{"compound": "ScZr5Ru4", "space_group": "P4/mmm", "method": "r²SCAN", "mean Bader atomic volume of scandium [Å³]": 15.6, "mean Bader atomic volume of zirconium [Å³]": 16.4, "mean Bader atomic volume of ruthenium [Å³]": 22.3}
{"compound": "RbHoSnTe3", "space_group": "P21/m", "method": "r2SCAN+rVV10", "electron DOS effective mass [m0]": 1.0, "NC (300 K) [per cm³]": 2.7e+19, "CB1–CB2 separation [eV]": 0.37, "hole effective mass mh* [m0]": 1.1, "valence-band density-of-states effective mass [m0]": 2.4, "NV (300 K) [per cm³]": 9.5e+19}
{"compound": "LiB13C2", "space_group": "Imma", "method": "r²SCAN", "formation energy from the elements [eV per atom]": -0.2}
{"compound": "Fe2TiO5", "space_group": "C2/c", "system": "at 600 K", "method": "r2SCAN+U", "cubic-to-harmonic force ratio in percent at classical thermal displacements": 21, "100 × τ_4ph⁻¹/τ_total⁻¹ for heat-carrying modes": 16, "coherence contribution to lattice thermal conductivity in percent": 36}
{"compound": "Sc2WRh9", "space_group": "P4/mmm", "method": "r²SCAN", "formation energy from the elements [eV per atom]": -0.5}
{"compound": "ZrRhPdCu", "space_group": "Pmmm", "method": "PBEsol", "V/N [A^3/atom]": 15}
{"compound": "Cs3La2YO6", "space_group": "C2/m", "method": "r²SCAN", "computed bandgap [eV]": 3.0}
{"compound": "KNaMoO2F4", "space_group": "P4/nmm", "method": "r2SCAN with spin–orbit coupling", "remark": "The holes are so heavy that they may hop rather than move in bands, which the calculation assumes", "intrinsic carrier concentration at 900 K [per cm³]": 1.4e+16}
{"compound": "CrN2", "space_group": "P-6m2", "method": "r²SCAN", "V/N [A^3/atom]": 8}
{"compound": "HfTi2SiO8", "space_group": "Imm2", "method": "optB88-vdW", "computed minimum direct band gap [eV]": 1.738}
{"compound": "Ni3Ag6InSb", "space_group": "Cm", "system": "+1% uniaxial strain along [010], other dimensions held", "method": "SOGGA", "electronic density of states near the Fermi level (within about 0.4 eV) [states/eV per atom]": 0.553}
{"compound": "ScAg2Zn9", "space_group": "R-3m", "method": "r²SCAN", "lightness (L*)": 81, "CIELAB a*": 2, "CIELAB b*": -5, "chroma in the CIE L*a*b* colour space": 5}
{"compound": "Ti3AlP4", "space_group": "P-3m1", "method": "r2SCAN+rVV10", "formation energy from the elements [eV per atom]": -1.1}
{"compound": "GaOF", "space_group": "Pmmn", "method": "G₀W₀@r2SCAN (with r2SCAN's spin-orbit coupling added)", "computed G0W0+SOC direct band gap [eV]": 5.80, "computed energy of the minimum direct gap above Eg in G₀W₀ with SO coupling [eV]": 0.00}
{"compound": "NaHSeO4", "space_group": "P21/c", "method": "r²SCAN", "electron Fröhlich coupling constant": 2.95, "electron polaron binding energy Ep [meV]": 152, "electron polaron mass [m0]": 1.2, "αh": 12.1, "⟨ħω_LO⟩ [meV]": 49}
{"compound": "Ca3InN3", "space_group": "P63/m", "method": "r2SCAN shifted to the HSE06 gap", "RI at 589 nm (polarization ⊥ c)": 3.15, "nc(589 nm)": 2.56}
{"compound": "In2MoSbO8", "space_group": "Cmmm", "method": "r2SCAN+U shifted to the HSE06 gap", "index of refraction along a at a wavelength of 589 nm": 2.43, "b-axis refractive index at 589 nm": 2.12, "nc(589 nm)": 2.41}
{"compound": "CdSiAsP", "space_group": "I212121", "system": "temperature: 300 K", "method": "r²SCAN", "cubic-to-harmonic force ratio in percent at classical thermal displacements": 17, "100 × τ_4ph⁻¹/τ_total⁻¹ for heat-carrying modes": 11, "coherence contribution to lattice thermal conductivity in percent": 1}
{"compound": "Cu6GeNbS8", "space_group": "P63mc", "method": "r²SCAN", "remark": "without LO-TO splitting", "top zone-centre optical mode [cm⁻¹]": 435}
{"compound": "Mn2Au4Zn3", "space_group": "C2/m", "method": "r²SCAN", "Mn-3d N(EF) per eV per Mn atom": 0.48, "Au-5d N(EF) per eV per Au atom": 0.088, "Zn-3d N(EF) per eV per Zn atom": 0.007}
{"compound": "carbon-hydrogen glass (50 at.% C and 50 at.% H, 2.050 g/cm3)", "method": "r2SCAN+rVV10", "remark": "a learned potential made the glass", "modulus of elasticity [GPa]": 196, "average number of nearest neighbors per atom": 3.71, "mean nearest-neighbour bond distance [Å]": 1.496, "formation energy per atom (E_form) [eV per atom]": 0.131, "pressure (p) [GPa]": 20}
{"compound": "BaZnOSe", "space_group": "Cmcm", "method": "HSE06", "computed Eg (direct) [eV]": 3.00, "computed Eg^SOC [eV]": 2.97}
{"compound": "Sr3Mg4Ag4", "space_group": "Immm", "method": "r²SCAN", "spectral position of the reflectivity minimum [nm]": 460, "R_min at the reflectivity dip [%]": 66}
{"compound": "InVO(PO4)", "space_group": "P-1", "system": "temperature: 300 K", "method": "r2SCAN+U", "phonon thermal conductivity in the a direction inside one 100 nm grain [W m-1 K-1]": 3.4, "lattice thermal conductivity κL of an individual 100 nm crystallite along the b axis [W m-1 K-1]": 4.3, "phonon thermal conductivity in the c direction inside one 100 nm grain [W m-1 K-1]": 3.0}